## VPt9Ga2 (P4/mmm)
r2SCAN meta-GGA results
elastic shear modulus: 85.4 GPa
modulus of elasticity: 229 GPa
Poisson ratio (ν): 0.34
crystal density: 18.1 g/cm³
inverse volume compressibility: 243 GPa
universal anisotropy factor AU: 0.12

## CaSb2Te4 (R-3m, no. 166)
r2SCAN+rVV10 results
elastic shear modulus: 20.0 GPa
modulus of elasticity: 49.6 GPa
Poisson ratio (ν): 0.24
crystal density: 5.72 g/cm³
inverse volume compressibility: 30.8 GPa
universal anisotropy factor AU: 1.3